DFT results

r²SCAN gives Mn2TiSi (P4/mmm) an average Bader volume of Mn of 12.7 Å^3, an average Bader volume of Ti of 9.4 Å^3 and an average Bader volume of Si of 15.7 Å^3.